[DFT (r2SCAN)] SrLaAgSi3 (Fmmm): calculated bandgap energy = 0.00 eV
[DFT (r2SCAN)] Mg3ZnO4 (P3m1), uniaxial [0001] strain of -2%: calculated bandgap energy = 2.74 eV
[DFT (r2SCAN)] HfTa5Al2 (P-4m2): calculated bandgap energy = 0.00 eV
[GAM] TiPd (P4/nmm) (remark: doubtful: it relaxed to a cell whose proportions differ from the given one's by over 8%): calculated bandgap energy = 0.00 eV
[HISS] Gd3ScO (Pm-3m) (remark: not the ground state): calculated bandgap energy = 0.00 eV
[MS2] HfTiGe4 (Amm2): calculated bandgap energy = 0.00 eV
[optB86b-vdW] Ca6MgCd3Al2 (I4mm): calculated bandgap energy = 0.00 eV
[DFT (r2SCAN)] Cu2HgSnSeSTe2 (P1): calculated bandgap energy = 0.00 eV